DFT results

With r²SCAN, we obtain for Y2Ir2Al3 (space group C2/m) a g(E_F) of 0.46 per eV per atom.
With r2SCAN + spin-orbit coupling, we obtain for rhombohedral CdInSbS (space group R3m, #160) (remark: The undoped crystal's own electrons and holes change the coefficient by 10 μV/K or more up to 10¹⁹ per cm³ at 300 K, up to 10¹⁹ at 600 K and up to 10²⁰ at 900 K, and the second set's often at heavier doping and lower temperature too. Those values hang on the gap, and on giving electrons and holes the same relaxation time. r2SCAN usually makes a gap too narrow. HSE06 gives these bands a gap of 0.04 eV) a σ_aa/τ at zero doping and T = 300 K of 1.3 ×10¹⁸ per Ω m s, a σ_aa/τ at zero doping and T = 600 K of 3.1 ×10¹⁸ per Ω m s, a σ_aa/τ at zero doping and T = 900 K of 5.2 ×10¹⁸ per Ω m s, a c-axis electrical conductivity per relaxation time σ/τ of the undoped material at 300 K of 0.70 ×10¹⁸ per Ω m s, a c-axis electrical conductivity per relaxation time σ/τ of the undoped material at 600 K of 1.9 ×10¹⁸ per Ω m s and a c-axis electrical conductivity per relaxation time σ/τ of the undoped material at 900 K of 3.4 ×10¹⁸ per Ω m s.
Calculations on tetragonal NiAlAtO₆ (space group P4₂nm, #102) with r2SCAN+U yield a size of the Al NMR quadrupolar coupling C_Q of 2.57 MHz, a highest Al NQR frequency of 0.770 MHz, an electric field gradient V_zz at At of 7.00 ×10²¹ V/m² and an astatine electric field gradient (EFG) asymmetry parameter of 0.67.
Calculations on rhombohedral silver titanium chloride (Ag₂TiCl₆) (space group R3̄, #148) with rev-vdW-DF2 yield a ΔH_f of -1.2 eV per atom.
Calculations on tetragonal ordered Mg₀.₅Cd₀.₅SnP₂ (space group I4̄, #82) with r2SCAN+rVV10 yield a phononic thermal conductivity κ_ph parallel to the crystallographic a axis at 300 K from the BTE at the r2SCAN level of 14.57 W m-1 K-1, a lattice thermal conductivity along the b axis at 300 K (BTE, r2SCAN) of 14.57 W m-1 K-1, a lattice thermal conductivity κ_L in the c direction at 300 K from the phonon BTE with the r2SCAN functional of 14.57 W m-1 K-1, a MFP below which phonons contribute 50% of κ_lat at 300 K (r²SCAN, BTE) of 314.8 nm, an isotopically pure average lattice thermal conductivity at 300 K (r2SCAN, BTE) of 15.33 W m-1 K-1 and a Γ_4ph/Γ_total of heat-carrying phonons at 300 K (r2SCAN, BTE) of 14.6 %.
With r2SCAN+rVV10, we obtain for Nb4P2S21 (space group C2) a bulk-to-shear modulus ratio of 2.21, a longitudinal sound velocity v_L of 3.34 km/s, a shear sound velocity of 1.77 km/s, a mean sound velocity v_m of 1.98 km/s, a Debye temperature of 207 K and a minimum phonon thermal conductivity of 0.47 W m-1 K-1.
Calculations on the GaAs (110)/Ru interface with r2SCAN with HSE06 band edges (remark: this method failed a lab check: a barrier's change between two contacts on one III–V crystal; this method failed a lab check: a barrier's change between two nitrides or other such compounds on Si or Ge) yield an n-type Schottky barrier of 0.34 eV and a p-type Schottky barrier of 0.89 eV. Experiment gives Ru on GaAs a Schottky barrier for electrons of 0.87 eV (300 K, n-type, highest reported value).
Calculations on hexagonal scandium iron boride (ScFe₃B₂) (space group P6/mmm, #191) with r2SCAN + spin-orbit coupling yield an orbital moment of Sc for c-axis magnetisation of -0.006 μ_B, an orbital moment of Fe for c-axis magnetisation of 0.046 μ_B and a Fe orbital magnetic moment (spin quantization axis along a) of 0.048 μ_B.
Calculations on orthorhombic Y-Ru-Zn compound Y₄RuZn₃ (space group Pmmm, #47) with r²SCAN yield an Im ε_inter at ħω = 3 eV of 12 and an Im ε_inter at ħω = 5 eV of 6.8.
With r²SCAN, we obtain for alpha-molybdenum digermanide (100) (outermost layer Ge, subsurface Ge and 2 Mo) a surface energy per unit area of 1.9 J/m².
With r²SCAN, we obtain for orthorhombic Zr-Ni-Au compound Zr₁₁Ni₄Au₉ (space group Cmmm, #65) an electric field gradient V_zz at Ni of 4.89 ×10²¹ V/m², a nickel electric field gradient (EFG) asymmetry parameter of 0.39, a size of the Ni NMR quadrupolar coupling C_Q of 19.1 MHz and a highest Ni NQR frequency of 9.81 MHz.
With r²SCAN, we obtain for monoclinic calcium magnesium selenide (CaMg₅Se₆) (space group C2/m, #12) (+1% biaxial strain in the (100) plane) a calculated smallest valence-to-conduction band gap at the same k-point of 3.094 eV.
With r2SCAN+rVV10 with HSE06 band edges, we obtain for W₀.₇₅Mo₀.₂₅Te₂/SnS bilayer a band offset CBM(Mo₀.₂₅W₀.₇₅Te₂) − CBM(SnS) of -0.648 eV.
With PET-OMAD-S (machine-learned potential), we obtain for MgHgGe2As4 (space group I-4) (-1.2% uniaxial strain along [001]) a lowest zone-centre optic mode frequency (negative when imaginary) of 31.43 cm^-1.
Calculations on hexagonal Y-Cu-Pb compound YCuPb (space group P6₃mc, #186) with HSE06 yield a calculated VBM–CBM gap of 0.0 eV.
With r²SCAN, we obtain for Ba6Mg7F26 (space group Immm) a phonon free energy at 50 K of 48 meV atom⁻¹, a phonon free energy at 100 K of 46 meV atom⁻¹, a phonon free energy at 200 K of 32 meV atom⁻¹, a phonon free energy at 298 K of 10 meV atom⁻¹, a phonon free energy at 600 K of -97 meV atom⁻¹ and a phonon free energy at 1000 K of -298 meV atom⁻¹.
Calculations on chalcopyrite cadmium tin diphosphide (space group I4̄2d, #122) with r2SCAN+rVV10 yield a theoretical density of 4.82 g/cm³, an energy relative to the most stable decomposition products of -31 meV atom⁻¹ and an E_coh of 3.14 eV per atom. As measured, it has a density of 4.853 g/cm³ (chalcopyrite, X-ray).
With r²SCAN, we obtain for SrPdCr2O8 (space group P-3) an electric field gradient V_zz at Sr of -8.93 ×10²¹ V/m², a strontium electric field gradient (EFG) asymmetry parameter of 0.00, a size of the Sr NMR quadrupolar coupling C_Q of 65.9 MHz, a highest Sr NQR frequency of 11.0 MHz, an electric field gradient V_zz at Cr of 2.22 ×10²¹ V/m² and a chromium electric field gradient (EFG) asymmetry parameter of 0.00.
With r²SCAN, we obtain for orthorhombic calcium bismuth tin oxide (CaBi₂SnO₈) (space group Cmmm, #65) (at 300 K) a 50% thermal conductivity accumulation frequency of 62 cm^-1 and a 90% thermal conductivity accumulation frequency of 154 cm^-1.
With r²SCAN, we obtain for trigonal molybdenum nickel phosphide (MoNi₂P₂) (space group P3̄m1, #164) a theoretical density of 7.042 g/cm³, a mean nearest-neighbor separation of 2.234 Å, a unit-cell parameter a of 3.633 Å, a cell length c of 5.679 Å and a mean bond length between the Mo site and its 12 nearest neighbours of 2.716 Å.
With r²SCAN, we obtain for LaPtSbO6 (space group P312) (at 600 K) a κ_ph of 4.3 W m-1 K-1, a phonon thermal conductivity of the isotopically pure crystal of 4.3 W m-1 K-1, a κ_L at 100 nm grain size of 3.4 W m-1 K-1, a lattice thermal diffusivity α_L of 1.6 mm²/s, an isochoric heat capacity per unit volume of 2.74 MJ/(m³ K) and a heat-capacity-weighted phonon–phonon linewidth in per cent of frequency of 1.9.
Calculations on triclinic ordered Mn₂Ga₀.₅Al₀.₅ (space group P1̄, #2) with r²SCAN yield a magnetization M of 0.0 μB per atom.
With optPBE-vdW, we obtain for B substituting for C in hexagonal hafnium zinc carbide (Hf₂ZnC) (space group P6₃/mmc, #194) (1 in 8) a density of states N(E) averaged over approximately E_F ± 0.4 eV of 0.628 states/eV per atom.
Calculations on Sr2ZnP2 (space group Cmc21) with r2SCAN+rVV10 (remark: without LO-TO splitting) yield a highest Γ-point phonon frequency of 280 cm^-1.